Calculations on AgTa₂Te₄ (#12) with r2SCAN yield a net magnetization of 0.00 Bohr magnetons per atom.
Calculations on the (110) surface of Mn3Co8Si5 (Pm-3m) with r2SCAN yield an E_surf of 2.22 J/m2.
With r²SCAN+rVV10 shifted to the HSE06 gap, we obtain for NaRaPS₄ (#11) a refractive index in the long-wavelength limit of 2.02, an electronic contribution to the dielectric constant of 4.07, a RI at 589 nm of 2.08, a birefringence in the long-wavelength limit of 0.048, a birefringence value (Δn) at λ = 589 nm of 0.055 and an Abbe number of 23.
With HSE06, we obtain for an Ag interstitial defect in glassy In–Ga–Zn–O (14.3 at.% In, 14.3 at.% Ga, 14.3 at.% Zn and 57.1 at.% O) (mean over sites) (remark: this method missed its lab check; a learned potential made the glass) a vertical defect level above E_v, charge state +2 to +1 of 2.22 eV and a vertical trap depth below the conduction band edge for q = +2 → +1 of 0.47 eV.
Calculations on Li₂Cr₂TiS₆ (#12) with r2SCAN yield a distance to the convex hull of 7 meV atom⁻¹, an atomisation energy per atom of 4.30 eV atom⁻¹ and a ρ of 3.14 g/cm³.
Calculations on glassy Ta₀.₅₉Y₀.₃₅Ti₀.₀₆O₂.₁₂ with r²SCAN+rVV10 (remark: a learned potential made the glass) yield a vibrational specific heat (harmonic, T = 100 K) of 0.143 kJ/(kg K), a vibrational specific heat (harmonic, T = 150 K) of 0.212 kJ/(kg K), a vibrational specific heat (harmonic, T = 200 K) of 0.265 kJ/(kg K), a vibrational specific heat (harmonic, T = 250 K) of 0.305 kJ/(kg K), a vibrational specific heat (harmonic, T = 300 K) of 0.335 kJ/(kg K) and a vibrational specific heat (harmonic, T = 400 K) of 0.373 kJ/(kg K).
With HSE06, we obtain for Sr₂Pd₂Ag (#71) (remark: without LO-TO splitting) a highest phonon wavenumber at q = 0 (without LO–TO splitting) of 148 1/cm.
With r2SCAN, we obtain for the (010) facet of MgSeO₃·2H₂O (#14) (outermost layer H (out of OH), subsurface H, O (out of MgSeOH), O, O, MgSeH (out of MgSeOH), O, O (out of OH) and H, from the bulk band edges) a surface ionisation energy of 7.31 eV.
With PBEsol, we obtain for Ag₄Hg₂Sn₂SeS₃Te₄ (#8) a ρ of 6.370 g/cm³, a mean nearest-neighbor separation of 2.570 Å, a lattice parameter along the a axis of 12.21 Å, a b-axis lattice constant of 8.821 Å, a c-axis length of 8.501 Å and a conventional unit-cell parameter β of 90.01 deg.
Calculations on a complex of Si substituting for Al and Y substituting for Al in α-Al₂O₃ with HSE06 (remark: Si_Al–Y_Al(-3) may not be converged; some electrons of Si_Al–Y_Al(-3) may be the host's own) yield a magnetic moment (q = -3) of 0 μ_B.
Calculations on GaIn₃Sb₂PAs (#6) with r2SCAN yield an energy of mixing ΔE_mix (reference states: GaIn₃P₃As and GaIn₃Sb₃As, both in space group Pm) of 28.26 meV atom⁻¹.
With r2SCAN, we obtain for VCuZn₃ (#12) a DOS at E_F of 0.38 per eV per atom.